Cu₃Ir in C2/m, no. 12 by r2SCAN meta-GGA => unit cell volume (Z = 2) 99.03 Å³
BiCrO₃ in Pnma, no. 62 by r²SCAN+U => unit cell volume (20 atoms) 233.2 Å³
Dy₂Ge₂La₂O in I4/mmm, no. 139 by HSE06 hybrid DFT => unit cell volume 343.4 Å³, number of formula units Z 2, volume per atom 24.53 Å³
B₂Co₃Nb in P6/mmm, no. 191 by HSE12s => unit cell volume 56.76 Å³, number of formula units Z 1
ThCo3Zn2 in P6/mmm by r2SCAN meta-GGA => unit cell volume (6 atoms) 92.34 Å³, volume per atom 15.39 Å³
BrF₂Rb in R3̄m, no. 166 by r2SCAN meta-GGA => unit cell volume (hexagonal axes) 324.2 Å³, number of formula units Z 3
double perovskite Ba₂NbO₆Sc by HSE06 hybrid DFT => unit cell volume 554.0 Å³, number of formula units Z 4
CsHf₃N₅Sc in P2/m, no. 10 by r²SCAN+rVV10 => unit cell volume 271.4 Å³, number of atoms in the cell 20, volume per atom 13.57 Å³
Al₂LuY in P4/mmm, no. 123 by r²SCAN-L => unit cell volume (Z = 1) 88.56 Å³
ThFeP in I41md by r2SCAN meta-GGA => unit cell volume (12 atoms) 226.1 Å³
LaTh in Pm3̄m, no. 221 by rev-vdW-DF2 => unit cell volume 66.20 Å³, number of formula units Z 1
PbSe₈SrW₂ in I4̄, no. 82 by PET-MAD-S 1.6 (machine-learned potential) => unit cell volume 702.9 Å³, number of atoms in the cell 24
Sb₄Si₃ in Fd3̄m, no. 227 by GGA-PBEsol => unit cell volume 1436 Å³, number of atoms in the cell 56
Tl4CaBr6 in R-3c by r²SCAN+rVV10 => unit cell volume (hexagonal axes) 2218 Å³, number of atoms in the cell 66
Ag₃Ga in Pm3̄m, no. 221 by GGA-PBEsol => unit cell volume (Z = 1) 65.57 Å³, volume per atom 16.39 Å³
La6Ge3S14 in P3 by r2SCAN meta-GGA => unit cell volume (23 atoms) 552.0 Å³
Ta5C3As2 in R-3m by HSE12s => unit cell volume (hexagonal axes) 399.0 Å³, number of formula units Z 3, volume per atom 13.30 Å³
L12 Ni3Ge in Pm-3m by GGA-PBEsol => unit cell volume (4 atoms) 43.83 Å³
NNb₂Te₂ in R3̄m, no. 166 by GGA-PBE => unit cell volume (hexagonal axes, Z = 3) 309.0 Å³
KRbLi2Te2 in P4mm by PET-OMat-S (machine-learned potential) => unit cell volume (6 atoms) 190.7 Å³, volume per atom 31.79 Å³
Mg₂S₃Se₂Zr₂ in P3̄m1, no. 164 by r2SCAN meta-GGA => unit cell volume (Z = 1) 184.3 Å³
N₃ScY₂ in Immm, no. 71 by TM => unit cell volume 162.8 Å³, number of formula units Z 2, volume per atom 13.57 Å³
MgNb2Co3Sb3 in P3m1 by GGA-PBE => unit cell volume 161.1 Å³, number of atoms in the cell 9
ZrRu3B2 in P6/mmm by SevenNet-l3i5 (machine-learned potential) => unit cell volume 76.86 Å³, number of formula units Z 1
rock-salt EuS by r²SCAN+rVV10 => unit cell volume (Z = 4) 198.6 Å³
CoMn₅ in P6̄2m, no. 189 by GGA-PBEsol => unit cell volume (Z = 1) 61.22 Å³, volume per atom 10.20 Å³
V5Tl in Cmmm by r2SCAN meta-GGA => unit cell volume (12 atoms) 175.8 Å³
Yb2HfTa2C5 in R-3m by r2SCAN meta-GGA => unit cell volume (hexagonal axes, Z = 3) 379.5 Å³
Ge₄PbSi₃ in P3m1, no. 156 by GGA-PBE => unit cell volume (8 atoms) 195.0 Å³
Ni₂Sc₂Sn in P4/mbm, no. 127 by GGA-PBE => unit cell volume (Z = 2) 172.3 Å³
Cu₄LuO₈Y in I4̄, no. 82 by GGA-PBEsol => unit cell volume 296.4 Å³, number of formula units Z 2
ilmenite-type MnO₃Sn by GGA-PBEsol => unit cell volume (hexagonal axes, Z = 6) 358.3 Å³